DFT results

We ran DFT (r2SCAN) on NaLi2Bi3S6 [C2/m] and found that its volume of the unit cell is 536.9 Å³, its number of formula units Z is 2 and its volume per atom is 22.37 Å³. When Cd2GeSiN4 [I-42m] is calculated with DFT (r2SCAN), the unit cell volume is 199.0 Å³ and the number of atoms in the cell is 16. We ran WC on ordered Al0.5In0.5N [P4/mmm] and found that its conventional cell volume (4 atoms) is 43.20 Å³. We ran N12 on ScBiO3 [Pm-3m] and found that its volume of the unit cell is 64.58 Å³, its number of atoms in the cell is 5 and its volume per atom is 12.92 Å³. We ran PBE+U on cattierite (CoS2) and found that its cell volume V (12 atoms) is 177.4 Å³. We ran r2SCAN+rVV10 on FeTa2Te6 [C2/m] and found that its volume of the conventional unit cell is 504.5 Å³ and its number of atoms in the cell is 18. We ran MACE-MPA-0 (machine-learned potential) on CoAgAl5 [Cm] and found that its unit-cell volume is 212.6 Å³ and its number of atoms in the cell is 14. We ran DFT (PBEsol) on CoNi [Imma] and found that its cell volume is 165.7 Å³ and its number of atoms in the cell is 16.